orthorhombic Li2(OH)Cl (space group Pnma, #62) was studied in r2SCAN, where its magnetic moment equals 0.00 μB/formula unit.
tetragonal Mn-Rh compound MnRh4 (space group I4/m, #87) was studied in r2SCAN, where its net magnetic moment equals 0.00 μB/formula unit.
Within PBEsol, Fe4CoPt2Ni (space group Amm2) (remark: another spin order may be lower) is found to have a total magnetic moment per formula unit of 13.43 μB.
tetragonal aluminum silicide AlSi6 (space group I4_1/amd, #141) was studied in r2SCAN, where its net moment equals 0.00 μB/formula unit.
Within r2SCAN+rVV10, monoclinic TlSbP2Se6 (space group P2_1, #4) is found to have a total spin moment per formula unit of 0.00 μB.
Within MS-PBEl, Fe5NiAl6 (space group Cmmm) is found to have a net magnetic moment of 2.20 μB/formula unit.
tetragonal copper cadmium indium sulfide CuCd2InS4 (space group I-4, #82) was studied in r2SCAN+rVV10, where its net moment equals 0.00 μB/formula unit.
Ni3Ga (space group Pm-3m) was studied in LDA (remark: the magnetic order is undecided), where its magnetic moment per formula unit equals 0.59 μB.